First-principles data

| formula | space group | method | density ρ [g/cm^3] | energy above the lowest-energy combination of other phases [meV/atom] | density of states at the Fermi level [per eV per atom] |
|---|---|---|---|---|---|
| Yb2VO4 | P42/ncm | r2SCAN+U | 8.93 | 13 | 1.27 |